Al3Hf3C5 (space group P63/mmc) by DFT-PBEsol → unit cell volume 259.8 Å³, number of formula units Z 2
In2SSe2 (space group I41md) by r²SCAN+rVV10 → volume of the conventional unit cell 657.1 Å³, number of formula units Z 4
BeZn4Ca15O20 (space group P1) by r²SCANh → cell volume (40 atoms) 520.8 Å³, volume per atom 13.02 Å³
Tl2Ag2USe4 (space group C2/m) by DFT-PBEsol → unit-cell volume 448.4 Å³, number of atoms in the cell 18
CuNi4U (space group F-43m) by DFT-r2SCAN → cell volume V 311.0 Å³, number of formula units Z 4
Y3TaO7 (space group C2221) by MACE-MPA-0 (machine-learned potential) → unit cell volume 602.7 Å³, number of formula units Z 4, volume per atom 13.70 Å³
Ca3PClIBr (space group Pmmm) by WC → unit-cell volume (Z = 1) 201.6 Å³, volume per atom 28.81 Å³
TlSe-type TlInS2 (space group I4/mcm) by DFT-r2SCAN → cell volume (16 atoms) 418.2 Å³, volume per atom 26.14 Å³
V2HfH5 (space group R3) by DFT-r2SCAN → cell volume (hexagonal axes, Z = 6) 356.2 Å³
InBiBa2O6 (space group Fm-3m) by rev-vdW-DF2 → unit cell volume 614.8 Å³, number of atoms in the cell 40
Sn8Au2Pd3Co (space group Pm) by DFT-PBEsol → volume of the unit cell 292.6 Å³, number of atoms in the cell 14
MgCu2SiO4 (space group P-3m1) by DFT-PBE → conventional cell volume 89.07 Å³, number of atoms in the cell 8
Mo2LiN3 (space group P63/mcm) by DFT-r2SCAN → unit cell volume (24 atoms) 226.8 Å³
SnAl16Si7Se8 (space group I-4) by r²SCANh → unit cell volume (64 atoms) 1519 Å³
Ca3N2 (space group P-3m1) by DFT-HSE06 → cell volume (5 atoms) 86.18 Å³
Sn7Sc2 (space group Immm) by DFT-r2SCAN → unit cell volume 906.1 Å³, number of formula units Z 4